Calculated properties

* Cd4 Se1 Te3 (Pm): bond-order (force field) unit-cell volume 258.6 Å³, number of formula units Z 1, volume per atom 32.33 Å³
* Ge2 Mo1 Ni2 Pd1 (P4mm): GGA-PBEsol unit-cell volume (6 atoms) 80.33 Å³, volume per atom 13.39 Å³
* C₁₂H₄F₄Br₂O₂ (P1̄): optPBE-vdW unit-cell volume (Z = 1) 316.0 Å³
* Al3 As5 Ga3 Sb1 (Cm): GFN1-xTB (tight binding) unit-cell volume (Z = 2) 564.9 Å³
* Ge1 Mg1 O2 (P3m1): GGA-PBE unit-cell volume 124.2 Å³, number of formula units Z 2
* Bi3 K1 Mg4 (P4/mmm): GGA-PBEsol unit-cell volume (Z = 1) 249.8 Å³
* N2 W3 (R3̄m): r2SCAN+SOC unit-cell volume (hexagonal axes) 170.1 Å³, number of formula units Z 3
* Cl3 Ti1 (P1̄): r2SCAN+U unit-cell volume (8 atoms) 205.8 Å³, volume per atom 25.73 Å³